| crystal | symmetry | theory | result |
|---|---|---|---|
| Cd6GaCr16GeAsS31 | Cm | r2SCAN meta-GGA | conventional cell volume 2168 Å³; number of formula units Z 2 |
| As2SnTeSe4 | P1 | DFT (PBEsol) | unit cell volume (8 atoms) 237.3 Å³; volume per atom 29.67 Å³ |